First-principles data

Crystal, Symmetry, Method, Result
RhNbO4 (rhodium niobium oxide), I4_1md, PET-MAD-S 1.6 (machine-learned potential), volume of the unit cell 269.1 Å³; number of atoms in the cell 24
In2AlGaNAs3, R3m, GGA-PBE, "cell volume (hexagonal axes, Z = 3) 552.4 Å³"